First-principles data

Calculations on rhombohedral Lu₂NO [R3̄m] with DFT (PBEsol) yield a unit-cell volume (hexagonal axes) of 153.3 Å³ and a number of atoms in the cell of 12.

With DFT (r2SCAN), we obtain for Sr2AmVO6 [Fm-3m] a conventional cell volume (Z = 4) of 550.8 Å³.